formula; space group; method; unit cell volume (24 atoms) [Å³]
lanthanum yttrium tantalum oxide LaYTa2O8; C2; SevenNet-l3i5 (machine-learned potential); 320.5